DFT results

Calculations on K2SiO2(OH)2·5H2O (P2_1, No. 4) with r2SCAN+rVV10 yield a ΔE_hull of 0.0 meV/atom, a cohesive energy per atom of 3.98 eV per atom and a calculated density of 1.92 g/cm³. As measured, CoSO4 (phase not stated) has a density of 3.71 g/cm³ (298 K). Calculations on CoSO4 (P3_121, No. 152) with r2SCAN+U yield a ΔE_hull of 42 meV/atom and a calculated density of 3.25 g/cm³. Calculations on Sr3SbAs2 (P-62m, No. 189) with r2SCAN+rVV10 yield a ΔE_hull of 21 meV/atom, a cohesive energy per atom of 3.69 eV per atom, a calculated density of 4.51 g/cm³ and a ΔE_f with SOC of -1.231 eV per atom. With r²SCAN, we obtain for ordered NbIrSn0.5Si0.5 (Pm, No. 6) a ΔE_hull of 68 meV/atom, a cohesive energy per atom of 6.56 eV per atom, a calculated density of 10.68 g/cm³ and a ΔE_f with SOC of -0.721 eV per atom. In experiments on BaZnGeSe4 (Ama2), the density is 4.897 g/cm³ (orthorhombic, from X-ray cell). Calculations on BaZnGeSe4 (Ama2) with r2SCAN+rVV10 yield a ΔE_hull of 0.0 meV/atom, a cohesive energy per atom of 3.80 eV per atom and a calculated density of 4.92 g/cm³. Calculations on CaZnZr2N4 (Cmcm, No. 63) with r²SCAN yield a ΔE_hull of 47 meV/atom, a cohesive energy per atom of 5.66 eV per atom and a calculated density of 5.59 g/cm³. With r²SCAN, we obtain for TiV2Se4 (C2/m, No. 12) a ΔE_hull of 28 meV/atom, a cohesive energy per atom of 4.59 eV per atom and a calculated density of 5.57 g/cm³. Calculations on Mg2PbBi2 (P-3m1, No. 164) with r2SCAN+rVV10 yield a ΔE_hull of 0.0 meV/atom, a cohesive energy per atom of 2.58 eV per atom, a calculated density of 7.28 g/cm³ and a ΔE_f with SOC of -0.168 eV per atom. Calculations on Na2LaBiTe4 (P2/m) with r2SCAN+rVV10 yield a ΔE_hull of 11 meV/atom, a cohesive energy per atom of 3.52 eV per atom, a calculated density of 5.65 g/cm³ and a ΔE_f with SOC of -1.097 eV per atom. Experiment gives HfS2 (P-3m1) a density of 6 g/cm³ (hexagonal). With r2SCAN+rVV10, we obtain for 1T-HfS2 a ΔE_hull of 0.0 meV/atom, a cohesive energy per atom of 6.09 eV per atom, a calculated density of 6.00 g/cm³ and a ΔE_f with SOC of -1.803 eV per atom. Calculations on Si2BP (I-42d) with r²SCAN yield a ΔE_hull of 38 meV/atom, a cohesive energy per atom of 4.93 eV per atom and a calculated density of 2.67 g/cm³. With r2SCAN+rVV10, we obtain for C12H11Cl2HgNO3 (P-1, No. 2) a ΔE_hull of 239 meV/atom, a cohesive energy per atom of 4.78 eV per atom, a calculated density of 2.54 g/cm³ and a ΔE_f with SOC of -0.282 eV per atom.